DFT results

| compound | symmetry | theory | result |
|---|---|---|---|
| InGaPSb | P2221 | GGA-PBE | cell volume V 224.8 Å³; number of formula units Z 2 |
| Na3Ba3P2Sb | P-62m | AM05 | cell volume V 268.3 Å³; number of atoms in the cell 9 |
| potassium copper chromium sulfide KCuCr2S4 | C2 | r²SCAN | cell volume V 287.2 Å³; number of atoms in the cell 16 |
| AgCuHgGeTe4 | I-4 | r²SCAN | cell volume V (16 atoms) 486.9 Å³; volume per atom 30.43 Å³ |